Computed values

Calculations on MnAs8Te [Pc] with r²SCAN yield a volume of the conventional unit cell (20 atoms) of 513.0 Å³.
With r²SCAN, we obtain for palmierite-type strontium orthovanadate a volume of the conventional unit cell (hexagonal axes, 39 atoms) of 551.3 Å³.
Calculations on InNi6Nb [P4/mmm, tetragonal] with r²SCAN yield a volume of the unit cell of 98.32 Å³ and a number of atoms in the cell of 8.
With GGA-PBEsol, we obtain for In3Al5P2As2Sb4 [Cm, monoclinic] a cell volume of 863.8 Å³ and a number of formula units Z of 2.
Calculations on LiNa3B4C4 [P-6m2, hexagonal] with GAM yield a cell volume V of 110.8 Å³ and a number of formula units Z of 1.
Calculations on CaAl2S4 (calcium thioaluminate) [I-4, tetragonal] with r²SCAN yield a volume of the conventional unit cell of 324.1 Å³ and a number of formula units Z of 2.
Calculations on Fe(OH)Cl [Pc] with r²SCAN+rVV10 yield a unit cell volume (8 atoms) of 101.3 Å³.
Calculations on GeSi2O6 [C2, monoclinic] with SevenNet-l3i5 (machine-learned potential) yield a unit cell volume (18 atoms) of 245.7 Å³.
With r²SCAN, we obtain for InZnAsSe [R3m, rhombohedral] a unit cell volume (hexagonal axes, Z = 3) of 310.1 Å³ and a volume per atom of 25.84 Å³.
Calculations on MoZrN2 [P-6, hexagonal] with TPSS yield a unit-cell volume (12 atoms) of 141.8 Å³.
With r²SCAN, we obtain for Cr3W4 [R-3m, rhombohedral] a volume of the unit cell (hexagonal axes) of 297.0 Å³, a number of formula units Z of 3 and a volume per atom of 14.14 Å³.
Calculations on Rh2Re [Immm, orthorhombic] with r²SCAN yield a cell volume V of 83.55 Å³, a number of atoms in the cell of 6 and a volume per atom of 13.92 Å³.
Calculations on CeS (cerium monosulfide) [Fm-3m, cubic] with r²SCAN+D3 yield a volume of the conventional unit cell (8 atoms) of 192.6 Å³.
Calculations on VTaSi4 [P2, monoclinic] with r²SCAN yield a cell volume of 243.5 Å³ and a number of formula units Z of 3.
Calculations on HgP2 [P63/mmc, hexagonal] with MACE-MPA-0 (machine-learned potential) yield a unit cell volume (6 atoms) of 150.7 Å³.
Calculations on GaNiMn [P63/mmc, hexagonal] with DFT-LDA yield a unit cell volume (6 atoms) of 69.55 Å³.
With SevenNet-l3i5 (machine-learned potential), we obtain for NbScSr2O6 [P4/mcc, tetragonal] a conventional cell volume of 271.7 Å³ and a number of formula units Z of 2.
Calculations on Zr6C5 [C2/m, monoclinic] with r²SCAN yield a cell volume (22 atoms) of 315.7 Å³ and a volume per atom of 14.35 Å³.
With r²SCAN+rVV10, we obtain for In2Mg6C [P4/mmm, tetragonal] a unit cell volume of 176.3 Å³ and a number of atoms in the cell of 9.
With r²SCAN, we obtain for Bi4Si9O24 [P-6, hexagonal] a cell volume V of 509.1 Å³ and a number of formula units Z of 1.
Calculations on NaCl-type calcium selenide with GGA-PBEsol yield a conventional cell volume (Z = 4) of 202.8 Å³.
Calculations on CoNiAu2Sn8 [Pmmm] with MACE-MPA-0 (machine-learned potential) yield a unit cell volume of 280.2 Å³, a number of formula units Z of 1 and a volume per atom of 23.35 Å³.
With HSE, we obtain for Al5N2PAs2 [R3m, rhombohedral] a unit cell volume (hexagonal axes, Z = 3) of 508.1 Å³.
Calculations on fcc iridium with GGA-PBEsol yield a unit cell volume (4 atoms) of 56.15 Å³ and a volume per atom of 14.04 Å³.
With r²SCAN, we obtain for CaWN2 [R3m] a unit cell volume (hexagonal axes) of 136.1 Å³ and a number of formula units Z of 3.
With r²SCAN, we obtain for MgCuAs [Pnma] a volume of the conventional unit cell (12 atoms) of 194.5 Å³.
With r²SCANh, we obtain for Pb5Zr3Ti2O15 (PZT 60/40) [Cm, monoclinic] a unit-cell volume (50 atoms) of 687.0 Å³.
Calculations on Ru3Ni3Ce2B4 [P2/m, monoclinic] with r²SCAN yield a cell volume of 146.2 Å³ and a number of formula units Z of 1.
Calculations on rock-salt lithium hydride with PBE+D4 yield a volume of the unit cell of 63.54 Å³ and a number of formula units Z of 4.
With GGA-PBEsol, we obtain for Cr2HfN3 [I4/mmm, tetragonal] a cell volume V of 117.0 Å³ and a number of atoms in the cell of 12.
Calculations on BeNaH3 [Pnma, orthorhombic] with HSE yield a volume of the unit cell (20 atoms) of 205.8 Å³.
Calculations on cubic germanium telluride with GGA-PBEsol yield a unit-cell volume (Z = 4) of 205.0 Å³.